crystal; symmetry; functional; remark; result
TaCo8; I4/mmm, tetragonal; PBEsol; -; magnetic moment per formula unit 9.85 μB
GaAlSb2; P-4m2; HSE06; -; magnetic moment 0.00 μB/formula unit
InNiVBr6; P312; PBEsol; not the ground state; total spin moment 3.96 μB/formula unit
Fe4Pt3Ni2; C2/m, monoclinic; PBEsol; another spin order may be lower; total spin moment 13.35 μB/formula unit
Sc2Zn3Ge; Fmmm, orthorhombic; r2SCAN; -; magnetic moment 0.47 μB/formula unit
CaPt4B; P6/mmm, hexagonal; r2SCAN; -; total magnetic moment per formula unit 0.00 μB
V2O3F; Imma, orthorhombic; r2SCAN+U+rVV10; -; magnetic moment 3.0 μB/formula unit
UCo2; Fd-3m, cubic; r2SCAN; -; net magnetic moment 0.8 μB/formula unit